* hexagonal Pt-Sn-Pb compound Pt2SnPb [P-6m2, #187]: r2SCAN meta-GGA cell volume 84.99 Å³, number of formula units Z 1, volume per atom 21.25 Å³
* trigonal Eu2SnF6 (europium tin fluoride) [P-3m1, #164]: r²SCAN+rVV10 cell volume (9 atoms) 145.1 Å³, volume per atom 16.12 Å³